PBEsol+DMFT predicts that AuPd2Sn (P3m1) (on the lattice of AuAg2Sn) has a linear specific heat coefficient γ of 4.476 mJ/(mol K²).